Simulation summary

Calculations on Sc6As2TeSe3 (space group C2/m, no. 12) with r2SCAN yield an elastic constant (C11) of 171 GPa, an elastic constant (C12) of 35.9 GPa, an elastic constant (C13) of 36.0 GPa, an elastic constant (C22) of 145 GPa, an elastic constant (C23) of 64.3 GPa and an elastic constant (C33) of 141 GPa.
Calculations on In2Nb3Cl9 (indium niobium chloride) (space group C2/m, no. 12) with r2SCAN yield an elastic constant (C44) of 5.9 GPa, an elastic constant (C55) of 3.0 GPa, an elastic constant (C66) of 10.8 GPa, an elastic constant (C15) of -0.9 GPa, an elastic constant (C25) of -0.1 GPa and an elastic constant (C35) of -2.5 GPa.
Calculations on Sc3RuPt2Ga3 intermetallic (space group P-62m, no. 189) with r2SCAN yield an elastic constant (C11) of 232 GPa, an elastic constant (C12) of 118 GPa, an elastic constant (C13) of 102 GPa, an elastic constant (C33) of 159 GPa and an elastic constant (C44) of 56.6 GPa.
With r2SCAN+U, we obtain for Na2Ti3Cl8 (sodium titanium chloride) (space group C2/m, no. 12) an elastic constant (C44) of 6.8 GPa, an elastic constant (C55) of 6.6 GPa, an elastic constant (C66) of 12.2 GPa, an elastic constant (C15) of 1.8 GPa, an elastic constant (C25) of -2.0 GPa and an elastic constant (C35) of 0.1 GPa.
With r2SCAN+rVV10, we obtain for C16H16I2O14Zn2 (space group C2, no. 5) an elastic constant (C46) of -2.3 GPa.
With r2SCAN, we obtain for pyrochlore ruthenate Ru2Eu2O7 an elastic constant (C11) of 286 GPa, an elastic constant (C12) of 128 GPa and an elastic constant (C44) of 90.0 GPa.
Calculations on TaS4 (tantalum sulfide) (space group C2/c, no. 15) with r2SCAN+rVV10 yield an elastic constant (C44) of 9.3 GPa, an elastic constant (C55) of 30.1 GPa, an elastic constant (C66) of 8.0 GPa, an elastic constant (C15) of 43.6 GPa, an elastic constant (C25) of -0.3 GPa and an elastic constant (C35) of 11.8 GPa.
Calculations on Cu2GaAlTe4 (copper gallium aluminum telluride) (space group I-4, no. 82) with r2SCAN+rVV10 yield an elastic constant (C11) of 82.0 GPa, an elastic constant (C12) of 46.1 GPa, an elastic constant (C13) of 46.6 GPa, an elastic constant (C33) of 81.5 GPa, an elastic constant (C44) of 37.3 GPa and an elastic constant (C66) of 37.2 GPa.